Calculated properties

compound & space group & theory & remark & result \\
\hline
SScSe & C2/m & r2SCAN+rVV10 & - & unit cell volume 254.9 Å³; number of formula units Z 4 \\
titanium trisulfide (TiS3) & P2_1/m & revTPSS & it relaxed far from the starting structure & cell volume 176.3 Å³; number of formula units Z 2 \\
OSeTi & R-3m & r2SCAN+rVV10 & - & unit cell volume (hexagonal axes) 277.6 Å³; number of atoms in the cell 18 \\
LiNbO3 & R-3c & PBEsol & - & unit cell volume (hexagonal axes) 283.0 Å³; number of atoms in the cell 30 \\
AlCu & P6/mmm & r2SCAN & - & cell volume (Z = 3) 89.33 Å³ \\
As2Nb3Te2 & P-3m1 & optB86b-vdW & - & unit-cell volume 149.3 Å³; number of atoms in the cell 7; volume per atom 21.33 Å³ \\
Fe3Ni13 & P-6m2 & r2SCAN & - & unit-cell volume 171.8 Å³; number of atoms in the cell 16; volume per atom 10.74 Å³ \\
La2PdRu & P4/mmm & r2SCAN & - & volume of the unit cell (Z = 1) 93.99 Å³ \\
CsO6ScSe2 & Pnma & PBE & - & unit cell volume (Z = 4) 740.8 Å³; volume per atom 18.52 Å³ \\
Si2Ta3Ti & Fmm2 & r2SCAN & - & volume of the conventional unit cell (24 atoms) 380.0 Å³ \\
BCCoSc & P4mm & MACE-MPA-0 (machine-learned potential) & - & conventional cell volume 85.19 Å³; number of formula units Z 2; volume per atom 10.65 Å³ \\
MgPdGa & Pnma & r2SCAN & - & cell volume (Z = 4) 197.4 Å³ \\
nickel (Ni) & - & RPBE & - & cell volume V (4 atoms) 44.73 Å³ \\
Au4S4Zr & I-42m & PBEsol & - & unit cell volume 392.2 Å³; number of formula units Z 2 \\
B3CrMn & Cmcm & r2SCAN & - & unit cell volume (20 atoms) 160.2 Å³; volume per atom 8.010 Å³ \\
scandium monogermanide (ScGe) & Cmcm & r2SCAN & - & conventional cell volume 325.3 Å³; number of formula units Z 8 \\
Ni2SbTe2Tl & P6_3/mmc & r2SCAN & - & volume of the conventional unit cell (12 atoms) 280.2 Å³ \\
As6Mn4Sr & P-1 & PBE & - & conventional cell volume 413.2 Å³; number of atoms in the cell 22 \\
silicon (Si) & - & PBEsol & - & unit-cell volume (8 atoms) 160.4 Å³; volume per atom 20.05 Å³ \\
Al2AsB4P3Sb2 & Cm & r2SCAN & - & unit cell volume (24 atoms) 412.0 Å³ \\
stage-1 C6Li & - & PBEsol & - & unit cell volume 58.43 Å³; number of atoms in the cell 7 \\
V2Fe & Fddd & r2SCAN & - & cell volume (24 atoms) 292.1 Å³; volume per atom 12.17 Å³ \\
F6LuNaRb2 & I4/m & r2SCAN+SOC & - & unit-cell volume 335.6 Å³; number of formula units Z 2; volume per atom 16.78 Å³ \\
Cu2GeHgS3Se & Cm & AM05 & - & volume of the unit cell 331.7 Å³; number of formula units Z 2 \\